{"compound": "trigonal SrYZn₂Si₂", "space_group": "No. 164", "method": "LDA", "unit-cell volume (Z = 1) [Å³]": 122.5}
{"compound": "HfSiO4", "space_group": "F-43m", "method": "PBEsol", "unit-cell volume [Å³]": 551.4, "number of formula units Z": 4}
{"compound": "rhombohedral Bi₂S₃", "space_group": "No. 166", "method": "PBEsol+D3(BJ)", "unit-cell volume (hexagonal axes, 15 atoms) [Å³]": 363.6}
{"compound": "LiTl", "space_group": "Cmce", "method": "r2SCAN", "unit-cell volume [Å³]": 1069, "number of formula units Z": 24}
{"compound": "Ca8Ni", "space_group": "Fm-3m", "method": "PBE", "unit-cell volume (Z = 4) [Å³]": 1376}
{"compound": "monoclinic Bi₄Fe₈O₁₉", "space_group": "No. 10", "method": "r²SCAN+U", "unit-cell volume (31 atoms) [Å³]": 397.1, "volume per atom [Å³]": 12.81}
{"compound": "orthorhombic FeCoNiGe", "space_group": "No. 31", "method": "r2SCAN", "unit-cell volume [Å³]": 93.52, "number of atoms in the cell": 8}
{"compound": "FeSi-type PtAl", "method": "EAM (force field)", "unit-cell volume (8 atoms) [Å³]": 122.5}
{"compound": "tetragonal Ta₂AuZn", "space_group": "No. 99", "method": "r2SCAN", "unit-cell volume [Å³]": 66.88, "number of atoms in the cell": 4, "volume per atom [Å³]": 16.72}
{"compound": "tetragonal AgAsF₄", "space_group": "No. 123", "method": "LDA", "unit-cell volume [Å³]": 74.14, "number of atoms in the cell": 6}
{"compound": "SiGe", "space_group": "R3", "method": "PET-MAD-S 1.6 (machine-learned potential)", "unit-cell volume (hexagonal axes) [Å³]": 466.1, "number of atoms in the cell": 24, "volume per atom [Å³]": 19.42}
{"compound": "orthorhombic CaAu₅Ga₂", "space_group": "No. 71", "method": "r2SCAN", "unit-cell volume [Å³]": 314.9, "number of formula units Z": 2, "volume per atom [Å³]": 19.68}
{"compound": "X2 phase Y₂SiO₅", "method": "r2SCAN", "unit-cell volume [Å³]": 857.6, "number of atoms in the cell": 64, "volume per atom [Å³]": 13.40}
{"compound": "tetragonal Nb₂Ir₂GaBi", "space_group": "No. 122", "method": "MACE-MPA-0 (machine-learned potential)", "unit-cell volume (24 atoms) [Å³]": 483.9, "volume per atom [Å³]": 20.16}
{"compound": "Li2Mg3BeIn2Te8", "space_group": "P-4", "method": "r²SCAN+rVV10", "unit-cell volume [Å³]": 502.6, "number of atoms in the cell": 16}
{"compound": "TaTiSi4", "space_group": "Amm2", "method": "LDA", "unit-cell volume [Å³]": 167.7, "number of formula units Z": 2}
{"compound": "monoclinic CuAgAl₂Br₈", "space_group": "No. 5", "method": "PBEsol", "remark": "doubtful: it relaxed to a cell whose proportions differ from the given one's by over 8%", "unit-cell volume (Z = 2) [Å³]": 732.6}
{"compound": "Co8Pt3", "space_group": "C2/m", "method": "r2SCAN", "unit-cell volume (22 atoms) [Å³]": 268.8}
{"compound": "tetragonal YScSbAsO₈", "space_group": "No. 119", "method": "LDA", "unit-cell volume [Å³]": 303.1, "number of atoms in the cell": 24}
{"compound": "orthorhombic BiPaO₄", "space_group": "No. 59", "method": "BEEF-vdW", "unit-cell volume [Å³]": 170.5, "number of formula units Z": 2, "volume per atom [Å³]": 14.21}
{"compound": "trigonal Cr₃Co₄Ge₂", "space_group": "No. 164", "method": "PET-OMat-S (machine-learned potential)", "unit-cell volume (9 atoms) [Å³]": 106.8}
{"compound": "tetragonal BaCu₂CdF₈", "space_group": "No. 97", "method": "r²SCAN+U", "unit-cell volume [Å³]": 338.6, "number of atoms in the cell": 24}
{"compound": "rhombohedral Na₃Mg₆Sc(PO₄)₆", "space_group": "No. 167", "method": "r2SCAN", "unit-cell volume (hexagonal axes) [Å³]": 2458, "number of atoms in the cell": 240}
{"compound": "tetragonal Fe₂AlB₂", "space_group": "No. 127", "method": "PET-OMat-S (machine-learned potential)", "unit-cell volume [Å³]": 87.87, "number of atoms in the cell": 10}
{"compound": "trigonal PdAu₆CoIn₂", "space_group": "No. 156", "method": "PBE", "remark": "not the ground state", "unit-cell volume (10 atoms) [Å³]": 200.3, "volume per atom [Å³]": 20.03}
{"compound": "rhombohedral Y₂ScInN₄", "space_group": "No. 160", "method": "PET-OMAD-S (machine-learned potential)", "unit-cell volume (hexagonal axes) [Å³]": 312.9, "number of atoms in the cell": 24}
{"compound": "cubic TiTaVRh", "space_group": "No. 216", "method": "PET-OMAD-S (machine-learned potential)", "unit-cell volume [Å³]": 237.9, "number of formula units Z": 4}
{"compound": "Ta4NbBi", "space_group": "Amm2", "method": "PBEsol", "unit-cell volume [Å³]": 222.8, "number of atoms in the cell": 12}
{"compound": "orthorhombic Ba₄AsBr₅", "space_group": "No. 71", "method": "SOGGA", "unit-cell volume [Å³]": 769.0, "number of formula units Z": 2}
{"compound": "rhombohedral Sc₃Pd₄Ag", "space_group": "No. 166", "method": "r2SCAN", "unit-cell volume (hexagonal axes, Z = 3) [Å³]": 413.5, "volume per atom [Å³]": 17.23}
{"compound": "cubic U₄Os₇Be₆", "space_group": "No. 229", "method": "r2SCAN", "unit-cell volume (34 atoms) [Å³]": 497.1, "volume per atom [Å³]": 14.62}
{"compound": "alpha-Cd₃TeO₆", "method": "HSE06", "unit-cell volume (Z = 2) [Å³]": 251.4}